DFT results

When LuTlTe2 (α-NaFeO2 type, R-3m) is measured, the density is 7.73 g/cm³ (X-ray density). We ran r2SCAN+rVV10 on LuTlTe2 (space group P63/mmc, no. 194) and found that its theoretical density is 7.93 g/cm³, its E_hull (compound itself excluded from the hull) is 5 meV/atom and its atomisation energy per atom is 4.11 eV/atom.
We ran r2SCAN on ZrHfC2 (space group P-6m2, no. 187) and found that its theoretical density is 8.094 g/cm³, its mean nearest-neighbor separation is 2.229 angstrom, its cell parameter a is 3.861 angstrom, its cell length c is 4.669 angstrom and its mean bond length between the Zr site and its 4 nearest neighbours is 2.255 angstrom.
When TlGd3B4 (space group P-6m2, no. 187) is calculated with r2SCAN, the theoretical density is 9.25 g/cm³, the atomisation energy per atom is 5.33 eV/atom and the electronic density of states at the Fermi level N(E_F) is 0.31 per eV per atom.
We ran PBEsol on Cu2Ra5As2F6 (space group R-3m, no. 166) and found that its theoretical density is 7.33 g/cm³.